compound  space group  theory  optical dielectric constant (real part, 633 nm)  ε2 at 633 nm
intermetallic MgZr2Zn6  P6/mmm  r²SCAN  -1.8  20
intermetallic Zr2Ni2Zn3  C2/m  r²SCAN  -5.1  19